Computed values

Gd2SiO5 in No. 14 by r2SCAN meta-GGA → formation energy from the elements -3.6 eV atom⁻¹
BiPdIn2S6 in No. 11 by r2SCAN+rVV10 → avg. Bader vol. (Bi) 23.0 Å³, avg. Bader vol. (Pd) 17.0 Å³, avg. Bader vol. (In) 15.3 Å³, avg. Bader vol. (S) 27.0 Å³
γ-GeTe in Pnma by MACE-MPA-0 (machine-learned potential) (remark: doubtful) → maximum zone-centre phonon frequency ω_max of the modelled cell 179.5 cm-1
La3Ni3Si in No. 12 by r2SCAN meta-GGA → density of states at the Fermi level 0.79 per eV per atom